DFT results

Compound	Symmetry	Theory	Maximum phonon energy [meV]
hexagonal Y2RhSi3	P63/mmc, hexagonal	r2SCAN	57
tetragonal Pt2PdIn	P4/mmm, tetragonal	PBEsol with spin–orbit coupling	25
LaB6	Pm-3m	r2SCAN	160
cubic NdTl3	Pm-3m, cubic	r2SCAN	15
Ti3Se2	I4/mmm	r2SCAN	42
monoclinic Ho5S7	C2/m, monoclinic	r2SCAN	44
D022 HfGa3	I4/mmm	r2SCAN	29
orthorhombic CaAu	Cmcm, orthorhombic	PBEsol with spin–orbit coupling	24
tetragonal Sm2Pd2Cd	P4/mbm, tetragonal	r2SCAN	19
orthorhombic Sc6Ru5Si	Cmmm, orthorhombic	r2SCAN	43